Measurements on Tl2Ge2Se5 (monoclinic) find a band gap of 2.0 eV. Tl₂Ge₂Se₅ (C2/c, no. 15) was studied in GW (G0W0 from HSE06), where its calculated energy band gap equals 2.66 eV.
FrAgO (I4/mmm) was studied in HSE, where its calculated energy band gap equals 2.47 eV.
Within r2SCAN+rVV10, Y₂NiZnSi₂ (Pmm2, no. 25) (at a pressure of 10 GPa) is found to have a calculated energy band gap of 0.00 eV.
Hf2V3N5 (P-6m2) was studied in HSE, where its calculated energy band gap equals 0.00 eV.
Within r2SCAN+U, Rb₃Li₂UCl₉ (P-3m1, no. 164) is found to have a calculated energy band gap of 1.82 eV.
Within DD-r2SCANH, Ba₃PtO₄ (I4/mmm, no. 139) ((001) biaxial strain, ε = -1%) is found to have a calculated energy band gap of 3.50 eV.
Within HSE, Ag2ZnBr4 (I-42m) is found to have a calculated energy band gap of 3.24 eV.
Nb₂Co (I4/mcm, no. 140) ((110) plane strained biaxially by +3%, remaining dimensions unchanged) was studied in HSE, where its calculated energy band gap equals 0.00 eV.
Within HSEsol, ordered ScSe₀.₂S₀.₈ (Immm, no. 71) (under uniaxial strain of -1.5% in the [100] direction, other dimensions fixed) is found to have a calculated energy band gap of 0.00 eV.
Cd₃S₂Se (P6₃mc, no. 186) was studied in DD-r2SCANH, where its calculated energy band gap equals 2.02 eV.
Within HSE, CaHg₃F₈ (Pm-3m, no. 221) is found to have a calculated energy band gap of 3.71 eV.
Within HSE, K₂Hg₂SbAs (P3m1, no. 156) is found to have a calculated energy band gap of 0.00 eV.
Within r2SCANh, LuSc₁₆In₁₅O₄₈ (R3, no. 146) is found to have a calculated energy band gap of 4.84 eV.
YCo5Ge3 (Cmcm) was studied in r²SCAN, where its calculated energy band gap equals 0.00 eV.
NiVBr₆ (P-31m, no. 162) was studied in HSE, where its calculated energy band gap equals 1.43 eV.
Within N12-SX, In₂Al₄P₃Sb₃ (P-4m2, no. 115) is found to have a calculated energy band gap of 1.20 eV.